{"formula": "O20 Sn7 Ti3", "sg": "Cmmm", "case": "hole carriers", "xc": "r2SCAN with spin–orbit coupling", "max. power factor/τ (Seebeck magnitude ≥ 100 μV/K, T = 300 K) [×10¹⁰ W/(m K² s)]": 3.8}
{"formula": "tellurite (tellurium(IV) oxide)", "case": "hole carriers", "xc": "HSE06 with spin–orbit coupling", "highest power factor normalised by the relaxation time at 300 K [×10¹⁰ W/(m K² s)]": 4.6, "highest power factor normalised by the relaxation time at 600 K [×10¹⁰ W/(m K² s)]": 12, "highest power factor normalised by the relaxation time at 900 K [×10¹⁰ W/(m K² s)]": 20}
{"formula": "CuGaTe2", "sg": "P3m1", "case": "electrons", "xc": "r2SCAN with spin–orbit coupling", "remark": "The undoped crystal's own electrons and holes change the coefficient by 10 μV/K or more up to 10²⁰ per cm³ at 300 K, up to 10²¹ at 600 K and up to 10²¹ at 900 K, and the second set's often at heavier doping and lower temperature too. Those values hang on the overlap, and on giving electrons and holes the same relaxation time. r2SCAN can close a real gap", "highest power factor normalised by the relaxation time at 300 K [×10¹⁰ W/(m K² s)]": 21, "highest power factor normalised by the relaxation time at 600 K [×10¹⁰ W/(m K² s)]": 56, "highest power factor normalised by the relaxation time at 900 K [×10¹⁰ W/(m K² s)]": 82}
{"formula": "In1 S4 Sb1", "sg": "P2/m", "case": "n-type conduction", "xc": "HSE06 with spin–orbit coupling", "highest power factor normalised by the relaxation time at 300 K [×10¹⁰ W/(m K² s)]": 5.7, "highest power factor normalised by the relaxation time at 600 K [×10¹⁰ W/(m K² s)]": 16, "highest power factor normalised by the relaxation time at 900 K [×10¹⁰ W/(m K² s)]": 32}
{"formula": "Al2 O7 Rb2 Sb2", "sg": "P-3m1", "case": "n-type conduction", "xc": "r2SCAN with spin–orbit coupling", "highest power factor normalised by the relaxation time at 300 K [×10¹⁰ W/(m K² s)]": 7.6, "highest power factor normalised by the relaxation time at 600 K [×10¹⁰ W/(m K² s)]": 21, "highest power factor normalised by the relaxation time at 900 K [×10¹⁰ W/(m K² s)]": 31}
{"formula": "dolomite CaMg(CO3)2", "sg": "R-3", "case": "holes", "xc": "r2SCAN with spin–orbit coupling", "remark": "The holes are so heavy that they may hop rather than move in bands, which the calculation assumes", "highest power factor normalised by the relaxation time at 300 K [×10¹⁰ W/(m K² s)]": 31, "highest power factor normalised by the relaxation time at 600 K [×10¹⁰ W/(m K² s)]": 36, "highest power factor normalised by the relaxation time at 900 K [×10¹⁰ W/(m K² s)]": 35}
{"formula": "Ba1 P3", "sg": "P21/c", "case": "n-type conduction", "xc": "HSE06 with spin–orbit coupling", "highest power factor normalised by the relaxation time at 300 K [×10¹⁰ W/(m K² s)]": 26, "highest power factor normalised by the relaxation time at 600 K [×10¹⁰ W/(m K² s)]": 47, "highest power factor normalised by the relaxation time at 900 K [×10¹⁰ W/(m K² s)]": 57}
{"formula": "CuPtAsS2", "sg": "Cmc21", "case": "holes", "xc": "HSE06 with spin–orbit coupling", "max. power factor/τ (Seebeck magnitude ≥ 100 μV/K, T = 600 K) [×10¹⁰ W/(m K² s)]": 8.4}
{"formula": "AZTS (Ag2ZnSnS4)", "sg": "I-4", "case": "hole carriers", "xc": "HSE06 with spin–orbit coupling", "max. power factor/τ (Seebeck magnitude ≥ 100 μV/K, T = 300 K) [×10¹⁰ W/(m K² s)]": 10}
{"formula": "dicopper oxide (Cu2O)", "sg": "Imma", "case": "n-type conduction", "xc": "HSE06 with spin–orbit coupling", "highest power factor normalised by the relaxation time at 300 K [×10¹⁰ W/(m K² s)]": 2.1, "highest power factor normalised by the relaxation time at 600 K [×10¹⁰ W/(m K² s)]": 5.7, "highest power factor normalised by the relaxation time at 900 K [×10¹⁰ W/(m K² s)]": 12}
{"formula": "chalcopyrite copper gallium selenide", "case": "n-type conduction", "xc": "r2SCAN with spin–orbit coupling", "remark": "The undoped crystal's own electrons and holes change the coefficient by 10 μV/K or more up to 10¹⁸ per cm³ at 900 K, and the second set's often at heavier doping and lower temperature too. Those values hang on the gap, and on giving electrons and holes the same relaxation time. r2SCAN usually makes a gap too narrow. HSE06 gives these bands a gap of 1.30 eV", "max. power factor/τ (Seebeck magnitude ≥ 100 μV/K, T = 900 K) [×10¹⁰ W/(m K² s)]": 5.4}
{"formula": "cubic SrF2", "sg": "Fm-3m", "case": "electrons", "xc": "r2SCAN with spin–orbit coupling", "highest power factor normalised by the relaxation time at 300 K [×10¹⁰ W/(m K² s)]": 3.0, "highest power factor normalised by the relaxation time at 600 K [×10¹⁰ W/(m K² s)]": 8.4, "highest power factor normalised by the relaxation time at 900 K [×10¹⁰ W/(m K² s)]": 15}